First-principles data

When C14H8Se2 [P21/c] is calculated with HSE06+D3, the shortest distance from Se to its first shell of neighbours is 1.873 Å and the longest distance from Se to its first shell of neighbours is 1.877 Å.

We ran r2SCAN meta-GGA on AuAsSe [P21/m] (at 4.5 GPa) (remark: doubtful) and found that its shortest distance from Se to its first shell of neighbours is 2.651 Å and its longest distance from Se to its first shell of neighbours is 2.947 Å.